crystal	space group	theory	result
CsPbBr3	R-3c, #167	r²SCAN-L	unit cell volume (hexagonal axes, Z = 6) 1217 Å³
Li3Y(BO3)2	P21/c	r2SCAN	conventional cell volume 249.4 Å³; number of formula units Z 2
TaW2	Fmmm, #69	PBEsol	conventional cell volume 194.9 Å³; number of atoms in the cell 12
CaScAg2Ge2	P-3m1	r2SCAN	conventional cell volume (Z = 1) 123.4 Å³; volume per atom 20.56 Å³
YAl2Sn	P4/mmm	r2SCAN	unit cell volume 85.36 Å³; number of formula units Z 1
BaSrZr2N4	R-3m	r2SCAN	volume of the unit cell (hexagonal axes) 365.8 Å³; number of formula units Z 3; volume per atom 15.24 Å³
SnGe	P3m1	PBEsol	cell volume 228.5 Å³; number of formula units Z 4; volume per atom 28.56 Å³
BeSiP2	Pmn2_1, #31	PBEsol0	unit cell volume (Z = 2) 130.7 Å³
La2Fe3Co2Ni12	R-3m	r2SCAN	cell volume (hexagonal axes, 57 atoms) 749.6 Å³
MgHg2ZnS4	I-42m, #121	r2SCAN	volume of the unit cell 374.5 Å³; number of formula units Z 2
Ag3AuTe2	P2_1, #4	PBE	cell volume V 293.0 Å³; number of atoms in the cell 12; volume per atom 24.42 Å³
AgAlS2	P3m1, #156	r2SCAN	unit cell volume (4 atoms) 73.41 Å³
ScInS3	Cm, #8	PBE	unit cell volume (Z = 4) 450.0 Å³
NiPo2Cl	R-3m	r2SCAN	conventional cell volume (hexagonal axes) 300.0 Å³; number of atoms in the cell 12; volume per atom 25.00 Å³
HfC	Immm, #71	PET-OMat-S (machine-learned potential)	cell volume V 50.09 Å³; number of atoms in the cell 4; volume per atom 12.52 Å³
PbSnPSb	R3m, #160	PBE+D3(BJ)	volume of the conventional unit cell (hexagonal axes, Z = 3) 431.1 Å³
Hf3Mo3SiAs2	P-62m, #189	r2SCAN	cell volume V (9 atoms) 149.6 Å³; volume per atom 16.62 Å³
Ca2Ni3Ge2	C2/m	r2SCAN	unit cell volume 247.0 Å³; number of formula units Z 2; volume per atom 17.64 Å³
HfW2O8	C2/c, #15	r2SCAN	volume of the conventional unit cell (44 atoms) 575.1 Å³
Sr5N2S2	C2/m, #12	PBEsol	conventional cell volume 438.8 Å³; number of formula units Z 2
Ta2CN	P4/mmm, #123	r2SCAN	unit-cell volume 43.44 Å³; number of atoms in the cell 4
Ho3Co11B4	P6/mmm, #191	PBE	volume of the conventional unit cell (Z = 1) 211.5 Å³
YZnP	P-6m2, #187	LDA	unit cell volume (Z = 1) 51.65 Å³
C9H10O4	P1, #1	r²SCAN+rVV10	unit cell volume 196.2 Å³; number of formula units Z 1
B1 CdSe	-	PBE	cell volume V (8 atoms) 188.0 Å³
Sn2Ge3S5	C2/m, #12	PBE	unit cell volume 441.7 Å³; number of formula units Z 2
Ta2W4CN5	P3m1	PBE	cell volume V (Z = 1) 126.5 Å³
TlInGa2Se4	I422, #97	r2SCAN	conventional cell volume 422.4 Å³; number of formula units Z 2
Ti2BP	P6_3/mmc, #194	HSE06	unit-cell volume 106.0 Å³; number of atoms in the cell 8
TiMoSe2Te2	P-6m2, #187	PBE+D3(BJ)	volume of the conventional unit cell (6 atoms) 133.9 Å³
CsK5F6	C2/m, #12	r2SCAN	cell volume (24 atoms) 485.0 Å³
Ru2RhCoAl4	P4/mmm	PBE	cell volume V 104.6 Å³; number of atoms in the cell 8